First-principles data

Q: What does HSE give for ordered HgSe0.5S0.5 [I-42d]?
A: The calculated electronic band gap is 0.07 eV.

Q: What does DD-r2SCANH give for Na2LaBiTe3S [Pm]?
A: The calculated electronic band gap is 2.43 eV.

Task: estimate the evGW0@r2SCAN result for stannous selenide [P21/m].
Answer: calculated electronic band gap 0.52 eV
In the lab, SnSe (orthorhombic distorted rocksalt) shows a band gap of 0.9 eV.

Task: estimate the HSE result for Bi5Ba8Sb [I-4].
Answer: calculated electronic band gap 0.00 eV

Task: estimate the HSE result for InBi3S6 [P21/m].
Answer: calculated electronic band gap 1.84 eV

Q: What does r2SCAN+U give for perovskite CrInO3?
A: The calculated electronic band gap is 1.99 eV.

Q: What does GGA-PBEsol give for 2H-aluminum monophosphide?
A: The calculated electronic band gap is 1.83 eV.
As measured, AlP (zincblende, F-43m) has a band gap of 2.43 eV (300 K, indirect).

Task: estimate the r²SCAN result for Ru2PdPt9 [P4/mmm].
Answer: calculated electronic band gap 0.00 eV

Q: What does r²SCAN give for PuScO5 [C2/c]?
A: The calculated electronic band gap is 1.66 eV.

Task: estimate the GGA-PBEsol result for B5AlAs2Sb4 [P3m1].
Answer: calculated electronic band gap 0.00 eV

Task: estimate the HSE result for Cd2SrAs2 [P-3m1].
Answer: calculated electronic band gap 0.93 eV

Q: What does HSE give for KNi3C4O12 [R32]?
A: The calculated electronic band gap is 0.00 eV.